I2 K1 Tl1 (R3m, #160), +4.5% axial strain along [11-20] at fixed cross-section
functional: r²SCAN
lowest optical phonon frequency at Γ (imaginary shown as negative): 33.30 cm^-1
mean high-frequency relative permittivity: 3.550
mean long-wavelength refractive index: 1.884

F9 Mn2 Tl3 Zn1 (P-3m1, #164)
functional: r2SCAN+U
average volume per atom: 14.8 Å3/atom

Y4Ge3Si (Pmm2), (001) surface
functional: r²SCAN
adsorption energy of the undissociated N2 molecule with the r²SCAN meta-GGA: -0.83 eV

Cs3SrPu2O9 (Cm)
functional: r2SCAN shifted to the HSE06 gap
n(589 nm) at 31° from the a axis: 2.15
refractive index at 32° from [001] at a wavelength of 589 nm: 2.30
refractive index for 589 nm light polarised parallel to the b-axis: 2.30

Ir1 Mn3 (P63/mmc, #194)
functional: r²SCAN
vibrational contribution to the free energy at 50 K: 31 meV per atom
vibrational contribution to the free energy at 100 K: 28 meV per atom
vibrational contribution to the free energy at 200 K: 10 meV per atom
vibrational contribution to the free energy at 298 K: -18 meV per atom
vibrational contribution to the free energy at 600 K: -149 meV per atom
vibrational contribution to the free energy at 1000 K: -381 meV per atom

P1 S4 Y1 (C2/m, #12)
functional: r2SCAN+rVV10
m_h* at 2° from [101]: 1.0 mₑ
m*_h,b: 2.8 mₑ
m_h at 24° to [001]: 6.2 mₑ

S3 Sr1 (Aea2, #41)
functional: r2SCAN+rVV10
c_v at 298 K: 0.492 J/g·K

theta-Al2Cu (I4/mcm)
functional: DFT-LDA
density of states N(E) averaged over approximately E_F ± 0.4 eV: 0.339 states/eV per atom